compound	space group	functional	result
Y6AgIn2	P42/mnm	r²SCAN	Y 4d orbital occupancy per atom 2.0; mean energy of the filled yttrium 4d states measured from the Fermi level -1.31 eV; Ag 4d orbital occupancy per atom 9.7; mean energy of the filled silver 4d states measured from the Fermi level -5.33 eV; In 5s orbital occupancy per atom 1.2; mean energy of the filled indium 5s states measured from the Fermi level -5.76 eV
KAg2ZnF5	#71	r²SCAN	F 2p orbital occupancy per atom 5.8; DOS-weighted average of E − E_VBM over occupied F 2p states -3.56 eV
Ce3Sn	#221	r²SCAN	Sn 5p orbital occupancy per atom 2.8; mean energy of the filled tin 5p states measured from the Fermi level -2.00 eV
Mg5Au4Zn4	#87	r²SCAN	Au 5d orbital occupancy per atom 9.8; mean energy of the filled gold 5d states measured from the Fermi level -5.37 eV; Zn 3d orbital occupancy per atom 10; mean energy of the filled zinc 3d states measured from the Fermi level -7.89 eV
C16H10AgClN2O4	#7	r2SCAN+rVV10	Ag 4d orbital occupancy per atom 9.8; DOS-weighted average of E − E_VBM over occupied Ag 4d states -1.91 eV; C 2p orbital occupancy per atom 2.7; DOS-weighted average of E − E_VBM over occupied C 2p states -4.83 eV; O 2p orbital occupancy per atom 4.7; DOS-weighted average of E − E_VBM over occupied O 2p states -3.71 eV
C12H12O3S	P-1	r2SCAN+rVV10	C 2p orbital occupancy per atom 2.7; DOS-weighted average of E − E_VBM over occupied C 2p states -5.35 eV; H 1s orbital occupancy per atom 0.6; DOS-weighted average of E − E_VBM over occupied H 1s states -5.99 eV; O 2p orbital occupancy per atom 4.5; DOS-weighted average of E − E_VBM over occupied O 2p states -5.39 eV
Na2SnGeSe4	#31	r2SCAN+rVV10	Sn 5s orbital occupancy per atom 1.8; DOS-weighted average of E − E_VBM over occupied Sn 5s states -5.57 eV; Sn 5p orbital occupancy per atom 1.9; Ge 4s orbital occupancy per atom 1.3; DOS-weighted average of E − E_VBM over occupied Ge 4s states -9.47 eV; Ge 4p orbital occupancy per atom 2.2
LaPd4Bi	#216	r²SCAN	Bi 6s orbital occupancy per atom 1.7; mean energy of the filled bismuth 6s states measured from the Fermi level -11.05 eV; Bi 6p orbital occupancy per atom 3.1; mean energy of the filled bismuth 6p states measured from the Fermi level -3.30 eV